* tetragonal Ca5Pt3 (I4/mcm): r2SCAN formation enthalpy -0.9 eV per atom
* orthorhombic Cu3VSe2S2 (Cmm2): r²SCAN+SOC (remark: The undoped crystal's own electrons and holes change the coefficient by 10 μV/K or more up to 10¹⁸ per cm³ at 900 K, and the second set's often at heavier doping and lower temperature too. Those values hang on the gap, and on giving electrons and holes the same relaxation time. r2SCAN usually makes a gap too narrow. HSE06 gives these bands a gap of 1.77 eV) undoped electrical conductivity over relaxation time at 600 K 0.00054 ×10¹⁸ per Ω m s, undoped electrical conductivity over relaxation time at 900 K 0.030 ×10¹⁸ per Ω m s
* cubic MgLaCuZn (F-43m), (1 1 0) surface plane, 12.2 Å film: vdW-DF (remark: doubtful: it includes the strain energy of another functional's geometry) surface energy per unit area 1.1 J m⁻²
* tetragonal Pd12In3Bi (P4/mmm): r2SCAN principal EFG component V_zz at the Bi site 4.49 ×10²¹ V/m², asymmetry parameter η of the Bi EFG tensor 0.00, magnitude of the Bi quadrupole coupling constant 45.8 MHz, frequency of the uppermost Bi NQR line 7.63 MHz
* monoclinic ordered Ba0.2Ca0.8Te (C2/m), at 600 K: r²SCAN+rVV10 50% thermal conductivity accumulation frequency at 100 nm grain size 49 1/cm, 90% thermal conductivity accumulation frequency at 100 nm grain size 89 1/cm
* trigonal Y2Ni2IBr (P3m1): HSE06 calculated band gap E_g 0.0 eV
* monoclinic Rb2Al2Sb3 (C2/m): r²SCAN+rVV10 (remark: may be too low, without LO-TO splitting) high-frequency edge of the phonon DOS 307 1/cm
* monoclinic CsKZrS3 (C2/c), nitrogen-on-sulfur substitution, site 8f at 0.22 0.04 0.5: r²SCAN+rVV10 with HSE06 band edges (3+/2+) CTL above the VBM 0.23 eV, (3+/2+) CTL below the CBM 2.77 eV, (2+/+) CTL above the VBM 0.25 eV, (2+/+) CTL below the CBM 2.75 eV, (+/0) CTL above the VBM 0.87 eV, (+/0) CTL below the CBM 2.13 eV
* orthorhombic TiV2Ga3 (Cmmm), +2.4% uniaxial strain along [010]: r²SCAN+SOC V/N 14 A^3/atom
* monoclinic Sr3ScP3 (P2_1/c), scandium interstitial: r²SCAN+rVV10 with HSE06 band edges (remark: further charges may be stable) unpaired electron count at charge +3 0.00, unpaired electron count at charge +2 1, unpaired electron count at charge +1 0.00
* hexagonal CuIn (P6/mmm): r2SCAN reflectivity (450 nm) 74 %, reflectivity (550 nm) 70 %, reflectivity (633 nm) 69 %, reflectivity (650 nm) 69 %
* amorphous Mo57W43: r2SCAN (remark: a learned potential made the glass; some cells are partly ordered) ρ 13.7 g/cm3
* hexagonal ScRhAs (P-62m), (10-10) surface plane, terminated by a half-occupied layer of Rh over ScRhAs: r2SCAN work function 4.1 eV
* triclinic Sc4Zr3O12 (scandium zirconate) (P1): r2SCAN C45 -8.4 GPa, C46 -0.8 GPa, C56 0.2 GPa
* monoclinic VHf2S2Se4 (C2), on the lattice of SnHf2S2Se4: HSE06 total magnetic moment per atom 0.1 μB per atom
* monoclinic Y6Ge2SiTe3 (C2/m): r²SCAN+rVV10 mean atoms-in-molecules (AIM) basin volume for Y 16.6 Å3, mean atoms-in-molecules (AIM) basin volume for Ge 35.7 Å3, mean atoms-in-molecules (AIM) basin volume for Si 35.6 Å3, mean atoms-in-molecules (AIM) basin volume for Te 40.7 Å3
* hexagonal Ge3As2O9 (P6_3/m): HSE06+D3 calculated band gap E_g 5.1 eV
* rhombohedral SmZnPO (R-3m): r2SCAN C11 201 GPa, C12 76.4 GPa, C13 56.3 GPa, C33 188 GPa, C44 52.5 GPa, C14 -1.9 GPa
* tetragonal RhAu4 (I4/m), (1 1 0) surface plane: r²SCAN+rVV10 surface energy per unit area 1.7 J m⁻²
* Sc6IrSe2 (P-62m): r2SCAN V/N 20 A^3/atom
* trigonal MgFeTeO6 (P312): r²SCAN+U and HSE06 (remark: signs depend on the cell's orientation) piezoelectric charge constant (d14) 3.5 pC/N, piezoelectric charge constant (d22) -3.1 pC/N
* rhombohedral KLaS2 (potassium lanthanum sulfide) (R-3m), hole-type charge carriers: HSE06+SOC peak relaxation-time-normalized power factor at room temperature 16 ×10¹⁰ W/(m K² s), peak relaxation-time-normalized power factor at 600 K 36 ×10¹⁰ W/(m K² s), peak relaxation-time-normalized power factor at 900 K 49 ×10¹⁰ W/(m K² s)
* tetragonal Pd3Al (P4/mbm): r2SCAN formation enthalpy -0.6 eV per atom
* tetragonal Ti5MoIn2 (I4/mmm): r2SCAN bulk resistivity times mean free path along the axis where the product is largest 37.4 ×10⁻¹⁶ Ω m²